First-principles data

Within DFT (r2SCAN), Cr8 Nb3 W1 [P3m1] (remark: metallic, and in good metals electrons carry most of the heat) is found to have a bulk over shear modulus of 2.95, a longitudinal sound speed of 5.72 km/s, a transverse sound speed of 2.76 km/s, a mean sound speed of 3.11 km/s, a Debye temperature of 387 K and a minimum lattice thermal conductivity of 1.1 W/(m K).